Calculated properties

LaFe2SiC [Cmcm] was studied in r2SCAN meta-GGA, where its largest on-site spin moment (sphere-integrated) equals 2.19 Bohr magnetons and its E(best non-AM order) − E(best AM order) equals -156 meV per magnetic atom.

Within r2SCAN+U, CaCuO2 [Cmcm] is found to have a largest on-site spin moment (sphere-integrated) of 0.59 Bohr magnetons. Measurements on CaCuO2 (P4/mmm) find an ordered moment of 0.51 μB (for Cu).

KVCl3 [P63/mmc] was studied in r2SCAN+U+rVV10, where its largest on-site spin moment (sphere-integrated) equals 2.42 Bohr magnetons and its E(best non-AM order) − E(best AM order) equals -0.8 meV per magnetic atom.

SnVO2 [C2/m] was studied in r2SCAN+U, where its largest on-site spin moment (sphere-integrated) equals 1.54 Bohr magnetons.

Within r2SCAN meta-GGA, Rh2CrGa [I4/mmm] is found to have a largest on-site spin moment (sphere-integrated) of 2.77 Bohr magnetons.

ZrCrIn5 [P4/mmm] was studied in r2SCAN meta-GGA, where its largest on-site spin moment (sphere-integrated) equals 3.40 Bohr magnetons.

Nb5Mo4Mn [P4/mmm] was studied in r2SCAN meta-GGA, where its largest on-site spin moment (sphere-integrated) equals 2.75 Bohr magnetons.

FrCeZnSe3 [Cmcm] was studied in r2SCAN+rVV10, where its largest on-site spin moment (sphere-integrated) equals 1.01 Bohr magnetons and its E(best non-AM order) − E(best AM order) equals -0.7 meV per magnetic atom.

Sc6Co2Rh [Immm] was studied in r2SCAN meta-GGA, where its largest on-site spin moment (sphere-integrated) equals 0.71 Bohr magnetons.

Within r2SCAN meta-GGA, Sr2HfTcO6 [Fm-3m] is found to have a largest on-site spin moment (sphere-integrated) of 1.62 Bohr magnetons.

Within r2SCAN meta-GGA, Hf2Mn2In [Cmmm] is found to have a largest on-site spin moment (sphere-integrated) of 3.42 Bohr magnetons.

LaFeHf2N4 [Cmcm] was studied in r2SCAN meta-GGA, where its largest on-site spin moment (sphere-integrated) equals 2.16 Bohr magnetons.

Within r2SCAN+U, Na2Li3CoO4 [Pnnm] is found to have a largest on-site spin moment (sphere-integrated) of 2.78 Bohr magnetons and an E(best non-AM order) − E(best AM order) of -3.2 meV per magnetic atom.

Cs4La3USe8 [R-3m] was studied in r2SCAN+rVV10, where its largest on-site spin moment (sphere-integrated) equals 2.73 Bohr magnetons.

La3Fe4Al2 [C2/m] was studied in r2SCAN meta-GGA, where its largest on-site spin moment (sphere-integrated) equals 2.73 Bohr magnetons.

Hf3Zr3FeSn2 [P-62m] was studied in r2SCAN meta-GGA, where its largest on-site spin moment (sphere-integrated) equals 1.63 Bohr magnetons.

La3FeSn3 [C2/m] was studied in r2SCAN meta-GGA, where its largest on-site spin moment (sphere-integrated) equals 2.99 Bohr magnetons.

Within r2SCAN meta-GGA, Sc8Co2Sn [C2/m] is found to have a largest on-site spin moment (sphere-integrated) of 0.82 Bohr magnetons.

LaZnFeSnO6 [Pc] was studied in r2SCAN+U, where its largest on-site spin moment (sphere-integrated) equals 3.89 Bohr magnetons and its E(best non-AM order) − E(best AM order) equals -1.7 meV per magnetic atom.

Ra2PuS6 [P4_2/nmc] was studied in r2SCAN+rVV10, where its largest on-site spin moment (sphere-integrated) equals 4.08 Bohr magnetons.

pyrochlore Hg2Os2O7 was studied in r2SCAN meta-GGA, where its largest on-site spin moment (sphere-integrated) equals 1.00 Bohr magnetons and its E(best non-AM order) − E(best AM order) equals -16 meV per magnetic atom.

FrFe(SO4)2 [P-3] was studied in r2SCAN+U, where its largest on-site spin moment (sphere-integrated) equals 4.08 Bohr magnetons.

Within r2SCAN+U, Ca2NbVO6 [P2_1/c] is found to have a largest on-site spin moment (sphere-integrated) of 1.47 Bohr magnetons and an E(best non-AM order) − E(best AM order) of -8.6 meV per magnetic atom.

Fe2RuRh5 [Pbam] was studied in r2SCAN meta-GGA, where its largest on-site spin moment (sphere-integrated) equals 3.29 Bohr magnetons and its E(best non-AM order) − E(best AM order) equals -13 meV per magnetic atom.